* ordered In0.2Al0.8N (Pna2_1): HSE volume of the conventional unit cell 449.2 Å³, number of atoms in the cell 40
* Zn4SiS6 (Cc): MACE-MPA-0 (machine-learned potential) unit-cell volume (44 atoms) 896.2 Å³
* barium strontium zirconium oxide (BaSrZrO4) (Cmcm): GGA-PBEsol cell volume V (28 atoms) 446.2 Å³
* Si7C7H9 (Cm): r²SCAN cell volume (92 atoms) 991.8 Å³
* In4SiGeS10 (P1): PET-OMat-S (machine-learned potential) cell volume 468.6 Å³, number of formula units Z 1, volume per atom 29.29 Å³
* calcium mercury oxide (CaHgO2) (P6_3/mmc): r²SCAN unit cell volume (8 atoms) 138.0 Å³
* scandium bismuth sulfide (Sc3Bi2S) (P-3m1): r²SCAN unit cell volume 141.9 Å³, number of atoms in the cell 6
* Cs4H4TeS3 (Cm): r²SCAN+D3(BJ) cell volume V (24 atoms) 693.6 Å³
* HfNbW2Mo2 intermetallic (Imm2): LDA unit cell volume 204.2 Å³, number of formula units Z 2, volume per atom 17.01 Å³
* MgAs2O6 (P-31m): GGA-PBEsol cell volume 90.54 Å³, number of formula units Z 1, volume per atom 10.06 Å³
* CeBi3O4Br4 (Pmm2): r²SCAN+rVV10 volume of the conventional unit cell 251.9 Å³, number of formula units Z 1
* yttrium indium sulfide (YInS3) (Cmc2_1): r²SCAN+D3(BJ)-ATM+SOC volume of the unit cell 518.3 Å³, number of formula units Z 4
* Mg4STe3 (R3m): r²SCAN unit cell volume (hexagonal axes) 736.7 Å³, number of atoms in the cell 24, volume per atom 30.70 Å³
* Al3GaSbAs3 (R3m): GGA-PBEsol unit cell volume (hexagonal axes) 584.8 Å³, number of atoms in the cell 24
* YZr3Ir2 (Pmc21): r²SCAN cell volume (Z = 2) 256.6 Å³, volume per atom 21.38 Å³
* Co2Cu intermetallic (P2/m): MACE-MPA-0 (machine-learned potential) volume of the conventional unit cell 67.55 Å³, number of formula units Z 2
* potassium zinc gold selenide (KZnAuSe2) (Cmme): r²SCAN cell volume (20 atoms) 538.7 Å³, volume per atom 26.93 Å³
* NaH3N3C3O3Cl (R3m): PET-OMat-S (machine-learned potential) conventional cell volume (hexagonal axes) 607.2 Å³, number of atoms in the cell 42
* LiBrCl4 (P-1): r²SCAN+rVV10 cell volume (12 atoms) 298.0 Å³
* lanthanum indium nitride (La6In2N) (Fm-3m): PET-OMat-S (machine-learned potential) cell volume V (36 atoms) 1090 Å³
* MgYAu2 (P63/mmc): GGA-PBEsol conventional cell volume (Z = 2) 164.7 Å³
* BaMg3Zn2 intermetallic (P6/mmm): r²SCAN unit cell volume (6 atoms) 151.1 Å³, volume per atom 25.19 Å³
* lithium copper tantalum selenide (LiCu2TaSe4) (P-42m): HSE cell volume (8 atoms) 207.2 Å³
* niobium vanadium carbide (NbV2C2) (R-3m): GGA-PBEsol unit cell volume (hexagonal axes) 163.4 Å³, number of atoms in the cell 15, volume per atom 10.89 Å³
* barium indium oxide (P2_1/c): GGA-PBEsol cell volume V 406.0 Å³, number of formula units Z 2
* MgScRuCu intermetallic (F-43m): r²SCAN conventional cell volume 251.1 Å³, number of atoms in the cell 16, volume per atom 15.69 Å³
* BaCdSbH (P3m1): r²SCAN volume of the conventional unit cell 104.4 Å³, number of atoms in the cell 4
* vacancy-ordered double perovskite cesium hexachlorotellurate(IV) (Fm-3m): MS-PBEl unit-cell volume (36 atoms) 1363 Å³
* Li2CdSnGe2 (R3m): GGA-PBEsol cell volume (hexagonal axes) 374.1 Å³, number of atoms in the cell 18
* Ca12SnSi3O4 (Pm): r²SCAN unit cell volume 425.9 Å³, number of formula units Z 1
* MgPb3Te3Se (P1): GGA-PBEsol conventional cell volume 241.3 Å³, number of atoms in the cell 8
* bismuth oxyselenide (I4/mmm): MACE-MPA-0+D3(BJ) (machine-learned potential) conventional cell volume (Z = 2) 184.7 Å³